Calculated properties

ordered Zn₀.₅Cd₀.₅O [No. 123] / PBEsol (remark: without LO-TO splitting) / maximum zone-center phonon frequency (no LO-TO splitting) 472 cm^-1
Ag2TeF6 [P-31m] / AM05 (remark: without LO-TO splitting) / maximum zone-center phonon frequency (no LO-TO splitting) 474 cm^-1
CdPb₆STe₆ [No. 160] / MACE-MPA-0 (machine-learned potential) (remark: without LO-TO splitting) / maximum zone-center phonon frequency (no LO-TO splitting) 206 cm^-1
ordered Ta₅Mo₀.₅W₀.₅ [No. 12], (001) plane strained biaxially by +0.75% / PET-MAD-S 1.6 (machine-learned potential) (remark: without LO-TO splitting) / maximum zone-center phonon frequency (no LO-TO splitting) 185 cm^-1